compound	space group	method	result
Zr₄SnPN₂	P-6m2, #187	r²SCAN	conventional cell volume (Z = 1) 130.4 Å³
Ag2InGaO4	C2/m	MACE-MPA-0 (machine-learned potential)	cell volume 223.7 Å³; number of formula units Z 2
V3SiC	Pnma	r²SCAN	volume of the unit cell (20 atoms) 227.6 Å³
rock-salt cadmium telluride	Fm-3m, #225	r²SCAN	unit cell volume (8 atoms) 223.6 Å³; volume per atom 27.95 Å³
YAsO₃	R3m, #160	GGA-PBEsol	unit cell volume (hexagonal axes, 15 atoms) 257.2 Å³
LiNiRuO₄	P2₁, #4	PBE+U	volume of the unit cell 303.8 Å³; number of atoms in the cell 28
MnFe2Pd4Ni5	Pmm2	SevenNet-l3i5 (machine-learned potential)	volume of the unit cell 152.0 Å³; number of formula units Z 1
AuNiIn	F-43m, #216	HSE	unit cell volume (12 atoms) 232.1 Å³; volume per atom 19.34 Å³
InB₄NAs₄	R3m, #160	r²SCAN	volume of the conventional unit cell (hexagonal axes) 425.6 Å³; number of formula units Z 3
Mo₃GaC₂	R-3m, #166	r²SCAN	unit cell volume (hexagonal axes, Z = 3) 222.8 Å³; volume per atom 12.38 Å³
Cs3CuF6	P-1	GGA-PBEsol	unit cell volume 200.7 Å³; number of formula units Z 1
Ti₃SbH₂	P4₂/mmc, #131	GGA-PBE	unit-cell volume 151.0 Å³; number of atoms in the cell 12
Co₄As₂P₂SeS₃	P1, #1	HSE	cell volume (12 atoms) 167.6 Å³
TiRhAl₅	P4/mmm, #123	LDA	unit-cell volume (7 atoms) 108.7 Å³; volume per atom 15.53 Å³
FeIr₂Ga₄	C2/m, #12	GGA-PBEsol	conventional cell volume (Z = 2) 204.4 Å³
GaAlSb₂	C2/m, #12	vdW-DF-C09	volume of the conventional unit cell 479.4 Å³; number of atoms in the cell 16
Mo₃As₅	P-4n2, #118	r2SCAN+rVV10	volume of the unit cell 518.7 Å³; number of formula units Z 4
CsRb₂LaF₆	C2/m, #12	PET-MAD-S 1.6 (machine-learned potential)	unit-cell volume (20 atoms) 483.1 Å³
Ge4SnSi2C	Pm	r2SCAN+SOC	unit cell volume (8 atoms) 161.9 Å³
silver chromium disulfide	R3m, #160	r²SCAN	unit cell volume (hexagonal axes) 219.4 Å³; number of formula units Z 3; volume per atom 18.28 Å³
MgNb₂B₆	P6/mmm, #191	HSEsol	unit-cell volume (9 atoms) 80.62 Å³
ScGa2N3	Amm2	MACE-MPA-0 (machine-learned potential)	cell volume V (Z = 4) 288.8 Å³
WZ indium phosphide	-	PBE+D3	unit cell volume (Z = 2) 103.0 Å³; volume per atom 25.75 Å³
TlAu2Sb	P4/mmm	GGA-PBEsol	unit cell volume 92.61 Å³; number of formula units Z 1